Compound & Symmetry & System & expt. & Theory & Remark & Result \\
\hline
amorphous AlN & - & Y_Al center, site-averaged & - & HSE06 & this method failed its lab check in oxides; a learned potential made the glass; the carrier often lies away from the defect & trap level Et − Ev (0/+) 0.58 eV; trap depth Ec − Et (0/+) 2.94 eV; trap level Et − Ev (-/0) 3.32 eV; trap depth Ec − Et (-/0) 0.20 eV \\
Sb2S7 & P-1, #2 & - & - & PET-OMAD-S+D3(BJ) (machine-learned potential) & - & bulk modulus K 21 GPa \\
BaAu2AsSe4 & I222, #23 & - & - & r2SCAN+rVV10 & - & magnitude of the As quadrupole coupling constant 8.56 MHz; highest ν_NQR(As) 4.57 MHz; EFG tensor eigenvalue Vzz for Se -31.7 ×10²¹ V/m²; (Vxx − Vyy)/Vzz at the Se site 0.85 \\
BaAl2Se4 & Cccm, #66 & - & - & r2SCAN+rVV10 & - & elastic modulus c44 16.2 GPa; elastic modulus c55 16.7 GPa; elastic modulus c66 23.3 GPa \\
cubic MgS(100)/rhombohedral Ba2NF(10-14) junction & - & - & - & r2SCAN+rVV10 & - & interfacial work of separation 0.71 J/m^2; closest atomic contact across the interface 2.04 Å; interfacial dipole energy 1.50 eV \\
GaAl2N3 & Cc, #9 & V_Al center, on the 4a site, fractional coordinates 0, 0.25, 0.5 & - & r2SCAN with HSE06 band edges & - & trap level Et − Ev (3-/2-) 3.39 eV; trap depth Ec − Et (3-/2-) 1.18 eV \\
triiron phosphide & I-4, #82 & - & saturation magnetisation 1.19 T (tetragonal, 293 K) & r²SCAN & - & magnetic polarization J 1.79 T; spin polarization at the Fermi level -36 % \\
Cu3Ti3O8 & P4332, #212 & - & - & r²SCAN & - & ρ_calc 5.11 g/cc; formation energy ΔEcp relative to the most competing phases 75 meV/atom; crystal binding energy relative to isolated atoms 5.74 eV per atom \\
MgZn3Se3Te & Imm2, #44 & - & - & r²SCAN & - & conduction-band effective mass 0.15 m₀ \\
rhombohedral UCaO4 & - & F_i[0] center, 24 atoms per supercell & - & PBEsol+SOC & doubtful: the moment doesn't fit the electron count, so bands are partly filled on this k-mesh & net spin magnetisation per cell 0.830 μ_B; largest local spin magnetic moment μ_spin 0.137 μ_B; magnitude of the largest atomic orbital magnetic moment 0.010 μ_B \\
Ni3PtAl8 & Pm-3m, #221 & - & - & BEEF-vdW & - & DOS near EF (about ±0.4 eV) 0.433 states/eV per atom; modulus of rigidity (Hill average) 48.04 GPa; isotropic Young's modulus in the Voigt–Reuss–Hill (VRH) scheme 126.3 GPa; mixing energy relative to PtAl2 and NiAl2 in the Fm-3m structure 3.378 meV/atom; Poisson's ratio (Voigt–Reuss–Hill average) 0.315; speed of sound (longitudinal, polycrystalline) 5.908 km s⁻¹ \\
LiAgFeBr5 & C2/c, #15 & - & - & r2SCAN+U+rVV10 & - & max. atomic-sphere spin moment ms 3.86 μ_B \\
CrGeOS & R3m, #160 & - & - & r2SCAN+rVV10 & - & energy cost of exfoliation per unit area (ΔE_exf) 39.8 meV/Å²; layer exfoliation energy (ΔE_exf) 78 meV/atom; density of states D(EF) of the free-standing layer 0.32 per eV per atom; vacuum potential jump across the isolated layer 2.20 eV; overall nucleus-to-nucleus thickness of the 2D sheet 4.56 Å \\
La2FeSbO7 & Imma, #74 & - & - & r2SCAN+U & - & EFG tensor eigenvalue Vzz for Fe -5.53 ×10²¹ V/m²; (Vxx − Vyy)/Vzz at the Fe site 0.42; EFG tensor eigenvalue Vzz for Sb 12.5 ×10²¹ V/m²; (Vxx − Vyy)/Vzz at the Sb site 0.25; magnitude of the Sb quadrupole coupling constant 164 MHz; highest ν_NQR(Sb) 48.6 MHz \\
fluorite calcium difluoride & - & H_i center & - & r²SCAN & - & metastable trap level Et − Ev (0/+) 5.06 eV; metastable trap level Et − Ev (-/0) 4.66 eV \\
Y3MgIn & Cmcm, #63 & - & - & r²SCAN & - & elastic modulus c11 102 GPa; elastic modulus c12 44.3 GPa; elastic modulus c13 9.2 GPa; elastic modulus c22 62.7 GPa; elastic modulus c23 44.0 GPa; elastic modulus c33 103 GPa \\
Nb2Rh2GaSb & I-42d, #122 & holes & - & HSE06 + SOC & - & peak relaxation-time-normalized power factor at 300 K 7.2 ×10¹⁰ W/(m K² s); peak relaxation-time-normalized power factor at 600 K 22 ×10¹⁰ W/(m K² s); peak relaxation-time-normalized power factor at 900 K 37 ×10¹⁰ W/(m K² s) \\
Ba2SrV2O8 & R-3m & - & - & DD-RSH-CAM & - & calculated E_gap 7.3 eV \\
Zr9Ga2C6 & C2/m, #12 & - & - & r²SCAN & - & net magnetization 0.0 μB/atom \\
AuSnGeTe3 & P21/m, #11 & - & - & r2SCAN+rVV10 & - & plasma energy ħω_p 3.19 eV; rms electron group velocity at EF 5.80 ×10⁵ m/s; interconnect figure of merit ρλ 29.9 ×10⁻¹⁶ Ω m²; lowest plasma frequency ωp 2.21 eV; max. plasma freq. 3.69 eV; ρλ product along the best axis 21.8 ×10⁻¹⁶ Ω m² \\
Ag6AlSn & P4/mmm, #123 & - & - & r²SCAN & - & real part of the dielectric function at 633 nm -19; imaginary permittivity ε″ at 633 nm 7.1 \\
YAlTeO6 & P-31c, #163 & Al_Te center & - & r2SCAN with HSE06 band edges & further charges may be stable & 0–0 transition energy for electron capture starting from charge state -2 2.71 eV; reorganization energy for electron capture by the q = -2 defect 1.43 eV; average phonon energy ⟨ħω⟩ for electron trapping at a defect of charge -2 58 meV; lower limit of the Huang-Rhys parameter for electron capture at q = -2 24.6; classical activation energy for non-radiative electron capture by a centre of charge -2 0.29 eV; luminescence band maximum for radiative capture of an electron by the defect with charge -2 1.28 eV \\
C11H10O2 & P-1, #2 & - & - & r2SCAN+rVV10 shifted to the HSE06 gap & - & n(589 nm) at 4° from the b axis 1.57; 589 nm refractive index along an indicatrix axis inclined at 26° to a 1.89; n (λ = 589 nm, E at 34° to c) 2.28 \\
C5H17N2NaO11P2 & P-1 & - & - & r2SCAN+rVV10 & - & E_f -1.0 eV per atom \\
silver aluminium diselenide & P42/m, #84 & - & - & r2SCAN and r2SCAN+rVV10 & - & maximum polar-mode LO frequency ωLO 384 cm-1 \\
Na2Mg2O3 & P21/c & - & - & DD-RSH-CAM & - & calculated minimum direct energy gap less the fundamental gap with the dielectric-dependent range-separated hybrid DD-RSH-CAM 0.00 eV \\
CuPdO2 & I41/amd, #141 & - & - & r2SCAN+U & - & net magnetization 0.0 μB/atom \\
GdNi2P2 & I4/mmm, #139 & (001) facet & - & r²SCAN & - & work function 2.6 eV \\
NdBi2O4I & P4/mmm, #123 & - & - & r2SCAN shifted to the HSE06 gap & - & n∞ 2.43; ε_inf 5.89; index of refraction at 589 nm 2.59; zero-frequency electronic birefringence Δn(0) 0.135; birefringence (λ = 589 nm) 0.185; lowest photon energy with direct absorption coefficient α_dir ≥ 1 μm⁻¹ 2.53 eV \\
Sc3RuGaAl2Ge2 & Amm2 & - & - & r²SCAN & - & EFG tensor eigenvalue Vzz for Ru 1.56 ×10²¹ V/m²; (Vxx − Vyy)/Vzz at the Ru site 0.90; magnitude of the Ru quadrupole coupling constant 17.3 MHz; highest ν_NQR(Ru) 4.67 MHz; EFG tensor eigenvalue Vzz for Ga -9.78 ×10²¹ V/m²; (Vxx − Vyy)/Vzz at the Ga site 0.46 \\
V3Ga2Al & Cmmm & - & - & r²SCAN & - & plasma energy ħω_p 3.88 eV; rms electron group velocity at EF 4.07 ×10⁵ m/s; interconnect figure of merit ρλ 14.3 ×10⁻¹⁶ Ω m²; lowest plasma frequency ωp 3.63 eV; max. plasma freq. 4.26 eV; ρλ product along the best axis 11.4 ×10⁻¹⁶ Ω m² \\
PbRuCl6 & C2/m, #12 & - & - & r2SCAN+rVV10 & - & energy separation to the next valence band of the same spin 0.46 eV \\